Computed values

formula & space group & system & theory & remark & surface formation energy [J/m^2] \\
\hline
NbPt & Pmma & (100) surface, 4.6 Å film & HSE06 & doubtful: it includes the strain energy of another functional's geometry & 2.3 \\
LuNi5 & P6/mmm & (11-20) surface & r²SCAN & - & 2.2 \\
RuTc$_3$ (111) & Pm$\bar{3}$m & - & r²SCAN & - & 2.3 \\
AlPt$_3$O$_2$ (10$\bar{1}$0) & P$\bar{3}$m1 & - & r²SCAN & - & 1.7 \\
TaLi$_7$O$_6$ (0001) & R3 & - & r²SCAN & - & 0.6 \\
IrSc$_2$O$_6$ (100) & P4$_2$/mnm & top layer O, then 2 O & r²SCAN & - & 1.3 \\
VSr$_2$SbO$_6$ (010) & Cmc2$_1$ & - & r²SCAN & - & 0.6 \\
MnNi2Pt & P4/mmm & (221) surface & r²SCAN & - & 2.2 \\
Ru$_3$MnTi$_4$ (103) & P4/mmm & - & r²SCAN & - & 2.7 \\
Pb5S2Br6 & C2/m & (20-1) surface & r2SCAN+rVV10 & - & 0.2 \\
Hf$_2$Al$_3$La$_2$NaO$_{12}$ (001) & I4$_1$/acd & - & r²SCAN & - & 1.4 \\
InMg$_2$AgSe$_4$ (31$\bar{1}$) & Cm & - & r²SCAN & - & 0.5 \\
CoGe$_2$ (110) & Fm$\bar{3}$m & nonmagnetic calculation & r²SCAN & - & 1.2 \\
IrZrHf$_2$N (110) & Cmcm & slab thickness = 12.4 Å & PET-OMat-S (machine-learned potential) & - & 1.8 \\
PdAg$_2$O$_3$ (310) & C2/m & - & r²SCAN & - & 1.0 \\
Sc2Zr3C4 & C2/m & (001) surface, ending in Sc over C & r²SCAN & - & 1.5 \\
orthorhombic PbCsBr$_3$ (100) & Pnma & top layer Br, then Cs & r2SCAN+rVV10 & - & 0.2 \\
Sc3Sb2Se & Immm & (001) surface, ending in half a plane of ScSe over Sc & r²SCAN & - & 0.9 \\
LaSeCl & Pnma & (100) surface, 15.0 Å film & LDA & doubtful: it includes the strain energy of another functional's geometry & 0.9 \\
Al$_2$GeTe (110) & I$\bar{4}$2d & - & r2SCAN+rVV10 & - & 0.8 \\
Sn$_4$Cu$_4$La$_3$ (010) & Immm & - & r²SCAN & - & 1.0 \\
Hf$_3$Sc$_2$N$_4$ (0001) & P$\bar{3}$m1 & top layer Hf, then N & r²SCAN & - & 2.5 \\
6H-ZnS (21$\bar{3}$0) & - & top layer ZnS, then ZnS & r²SCAN & - & 0.7 \\
InScTeSe (10$\bar{1}$4) & R3m & - & r²SCAN & - & 0.3 \\
SnEuI$_4$ (001) & P2$_1$ & - & r²SCAN & - & 0.1 \\
Ru$_3$Ta (211) & Pm$\bar{3}$m & - & r²SCAN & - & 2.9 \\
Rh8CdZn7Sb8 & Immm & (011) surface & r2SCAN+rVV10 & - & 1.2 \\
CoSb2O6 & P42/mnm & (100) surface & r²SCAN & - & 1.4 \\
M-type TaYO$_4$ (110) & - & top layer YO, then O & r²SCAN & - & 1.2 \\
AlCsO$_2$ (100) & Fd$\bar{3}$m & - & r²SCAN & - & 1.2 \\
ZnMn$_2$N (011) & Cmcm & - & r²SCAN & - & 1.2 \\
TlBS2 & R-3m & (10-14) surface & r2SCAN+rVV10 & - & 0.3 \\